Calculated properties

monoclinic As₃Cd₂P [C2] by DFT-PBEsol → unit cell volume 286.5 Å³, number of formula units Z 2
CsPb5F11 [Cm] by DFT-r2SCAN → unit cell volume 661.0 Å³, number of atoms in the cell 34, volume per atom 19.44 Å³
trigonal ordered Hg₀.₅Zn₀.₅Te [P3m1] by Stillinger-Weber (force field) → unit cell volume (4 atoms) 123.5 Å³, volume per atom 30.88 Å³
tetragonal CPt₄Ta₃ [P4mm] by DFT-r2SCAN → unit cell volume (80 atoms) 1195 Å³
Al2TaC3 [P-3m1] by BEEF-vdW → unit cell volume 62.12 Å³, number of formula units Z 1
CaPdGa [P-62m] by DFT-r2SCAN → unit cell volume 179.1 Å³, number of formula units Z 3
monoclinic Ga₂Gd₄Ni₃Ru₃ [C2/m] by DFT-r2SCAN → unit cell volume (24 atoms) 408.7 Å³
tetragonal Al₃In [I4/mmm] by rSCAN → unit cell volume 148.4 Å³, number of formula units Z 2
Cu3Au-type InPt₃ by DFT-PBEsol → unit cell volume 63.66 Å³, number of formula units Z 1
orthorhombic GaNi₂Y₂ [Immm] by DFT-r2SCAN → unit cell volume 183.4 Å³, number of atoms in the cell 10
BaP3 [C2/m] by B3PW91 → unit cell volume 398.7 Å³, number of atoms in the cell 16, volume per atom 24.92 Å³
Li3PO4 [Pnma] by PET-OMat-S+D3(BJ) (machine-learned potential) → unit cell volume 309.0 Å³, number of atoms in the cell 32